DFT results

## TaRuRhZn (space group F-43m)
r²SCAN results
cell volume V (Z = 4): 231.4 Å³
volume per atom: 14.46 Å³

## beta-SrCN<sub>2</sub>
r2SCAN+rVV10 results
cell volume V (hexagonal axes): 203.6 Å³
number of formula units Z: 3

## LiPaO<sub>3</sub> (space group R-3m)
r2SCAN+rVV10 results
cell volume V (hexagonal axes): 369.0 Å³
number of atoms in the cell: 30

## gray antimony (Sb)
r²SCAN results
cell volume V (hexagonal axes): 190.4 Å³
number of atoms in the cell: 6

## Sc<sub>7</sub>Ni<sub>2</sub>Te<sub>2</sub> (space group Imm2)
GGA-PBEsol results
cell volume V: 457.2 Å³
number of atoms in the cell: 22
volume per atom: 20.78 Å³

## ZrTiSb (space group P4/nmm)
LDA results
cell volume V: 117.2 Å³
number of atoms in the cell: 6

## ZrSn<sub>3</sub>S<sub>8</sub> (space group R-3m)
GGA-PBEsol results
cell volume V (hexagonal axes, Z = 3): 829.5 Å³

## Hf2ZrPd4Ge2Si2 (space group Immm)
r²SCAN results
cell volume V (Z = 2): 359.4 Å³

## RuNiAl<sub>2</sub> (space group Pmn2<sub>1</sub>)
GGA-PBE results
cell volume V (Z = 2): 112.3 Å³

## ScIn<sub>2</sub>BN<sub>4</sub> (space group P3m1)
r2SCAN+SOC results
cell volume V (Z = 1): 105.0 Å³

## ZnGaPO (space group P2<sub>1</sub>)
r2SCAN+rVV10 results
cell volume V (Z = 6): 381.8 Å³

## LiFe<sub>4</sub>CrO<sub>8</sub> (space group C2/m)
r2SCAN+U results
cell volume V (Z = 2): 287.3 Å³

## La<sub>4</sub>Ru (space group C2/m)
r²SCAN results
cell volume V (Z = 2): 345.8 Å³

## Ca<sub>4</sub>HfO<sub>6</sub> (space group R-3c)
r²SCAN results
cell volume V (hexagonal axes, 66 atoms): 899.6 Å³

## ordered Zr<sub>0.5</sub>Ti<sub>0.5</sub>O<sub>2</sub> (space group P2/c)
rigid-ion Morse (force field) results
cell volume V: 154.1 Å³
number of atoms in the cell: 12

## MnFeGa<sub>2</sub> (space group P4/mmm)
GGA-PBEsol results
cell volume V (4 atoms): 50.01 Å³

## TiMo<sub>2</sub>NiGe<sub>8</sub> (space group Pm)
GGA-PBE results
cell volume V (12 atoms): 195.3 Å³

## wurtzite BeSe
GFN1-xTB (tight binding) results
cell volume V: 68.15 Å³
number of formula units Z: 2
volume per atom: 17.04 Å³

## Janus SnSSe
PBE+D3(BJ) results
cell volume V (3 atoms): 72.11 Å³
volume per atom: 24.04 Å³

## Zn<sub>2</sub>PH (space group P-6m2)
r²SCAN results
cell volume V (4 atoms): 64.03 Å³
volume per atom: 16.01 Å³

## LiClF<sub>4</sub> (space group I-4)
r2SCAN+D3(BJ)-ATM results
cell volume V: 168.5 Å³
number of formula units Z: 2
volume per atom: 14.05 Å³

## BiSe<sub>2</sub> (space group C2/m)
r2SCAN+rVV10 results
cell volume V: 352.8 Å³
number of formula units Z: 4

## VNi<sub>2</sub>Zn (space group Cmmm)
GGA-PBEsol results
cell volume V (Z = 2): 91.68 Å³

## Ca3FeNb2O9 (space group P-3m1)
MACE-MPA-0 (machine-learned potential) results
cell volume V: 193.4 Å³
number of formula units Z: 1

## TiCrIn<sub>5</sub> (space group Cmmm)
r²SCAN results
cell volume V: 606.8 Å³
number of atoms in the cell: 28

## B19 VPt (space group Pmma)
r²SCAN results
cell volume V (Z = 2): 57.36 Å³

## Sc8AsP3Se4 (space group R-3m)
GGA-PBEsol results
cell volume V (hexagonal axes, Z = 3): 918.1 Å³

## RbTaF<sub>6</sub> (space group R-3)
r²SCAN results
cell volume V (hexagonal axes, 24 atoms): 390.2 Å³

## SbPO<sub>4</sub> (space group P2<sub>1</sub>/m)
MACE-MPA-0+D3(BJ) (machine-learned potential) results
cell volume V: 168.9 Å³
number of atoms in the cell: 12
volume per atom: 14.08 Å³

## URe3B2 (space group P6/mmm)
r²SCAN results
cell volume V (Z = 1): 81.72 Å³

## NbW (space group Pm-3m)
r2SCAN+D3(BJ) results
cell volume V (2 atoms): 33.21 Å³

## LaAu<sub>2</sub>Li<sub>2</sub> (space group I4/mmm)
GGA-PBEsol results
cell volume V (10 atoms): 205.4 Å³
volume per atom: 20.54 Å³